Computed values

Formula; Space group; Method; Volume of the conventional unit cell (hexagonal axes) [Å³]; Number of formula units Z
KLi4ScS4; R3m, No. 160; r²SCAN; 582.6; 3